DFT results

- LiRb2NF6 (space group Fm-3m, no. 225): rVV10 unit-cell volume 525.5 Å³, number of atoms in the cell 40
- Ta3HfN6 (space group P2_1/m, no. 11): DFT-r2SCAN unit-cell volume (Z = 2) 217.6 Å³
- Pt3CoSi8 (space group Pm-3m, no. 221): MS-B86bl unit-cell volume (12 atoms) 180.6 Å³
- face-centered cubic Ru: RPBE unit-cell volume (4 atoms) 56.11 Å³, volume per atom 14.03 Å³
- Cs2AgRhF6 (space group Fm-3m): WC unit-cell volume (40 atoms) 663.1 Å³
- 1T-SnSe2: PBE+D3(BJ) unit-cell volume (Z = 1) 76.70 Å³, volume per atom 25.57 Å³
- Pd2In4MgSr (space group Immm, no. 71): SG4 unit-cell volume 360.9 Å³, number of formula units Z 2
- CsNa(OH)2·4H2O (space group P4mm, no. 99): r²SCAN+rVV10 unit-cell volume (18 atoms) 165.4 Å³
- Hg5S2Se2Te (space group Imm2, no. 44): Stillinger-Weber (force field) unit-cell volume 557.2 Å³, number of atoms in the cell 20, volume per atom 27.86 Å³
- Sb2S3 (space group P2_1/m, no. 11): rVV10 unit-cell volume (Z = 2) 262.9 Å³
- NbTiGdO6 (space group Pnc2, no. 30): DFT-r2SCAN unit-cell volume (Z = 4) 431.3 Å³, volume per atom 11.98 Å³
- Cd3S2Te (space group Imm2, no. 44): MS1 unit-cell volume 343.4 Å³, number of formula units Z 2